Computed values

formula	symmetry	system	method	remark	me* [m0]
YSCl	Pmmn, No. 59	-	MGGAC	doubtful	0.79
Mn2PtSe6	C2/m, No. 12	-	r2SCAN+rVV10	-	1.10
LiCd2InSe4	I-42m	+3% biaxial strain in the (001) plane, other dimensions held	DFT-PBEsol	-	0.12
MgHg3Cl8	R-3m, No. 166	-	r2SCAN+rVV10	-	0.40